Computed values

According to hybrid DFT (HSE06), Nb1 Si2 Ta1 W2 (Fmm2, orthorhombic) has a unit cell volume of 363.1 Å³ and a number of formula units Z of 4.
At the DFT-PBEsol level, F6 Sr1 Ti1 (R-3, rhombohedral) shows a unit cell volume (hexagonal axes, 24 atoms) of 467.6 Å³ and a volume per atom of 19.48 Å³.
At the rev-vdW-DF2 level, Ga2Se3 (Pnma) shows a unit cell volume of 522.8 Å³ and a number of formula units Z of 4.
According to r2SCAN+rVV10, Ag3 Au5 S4 (P1, triclinic) has a unit cell volume of 244.1 Å³ and a number of atoms in the cell of 12.
According to EAM (force field), Ag1 Al1 Pd7 (Imm2, orthorhombic) has a unit cell volume of 272.2 Å³ and a number of atoms in the cell of 18.
According to DFT (r2SCAN), O3 Sn1 Sr1 (Imma, orthorhombic) has a unit cell volume of 265.3 Å³ and a number of formula units Z of 4.
According to rVV10, Mo2 Pt2 Se10 V1 (P-3m1, trigonal) has a unit cell volume (15 atoms) of 330.5 Å³.
According to DFT (r2SCAN), R-phase TiNi (P-3, trigonal) has a unit cell volume of 239.9 Å³ and a number of atoms in the cell of 18.